First-principles data

BaCaMgP<sub>2</sub> [P3m1] was studied in HSE, where its unit cell volume (5 atoms) equals 140.0 Å³.
Sr<sub>3</sub>Pd<sub>2</sub>Pt<sub>2</sub>Ga<sub>4</sub> [P-3m1] was studied in r²SCAN, where its unit cell volume equals 258.1 Å³ and its number of formula units Z equals 1.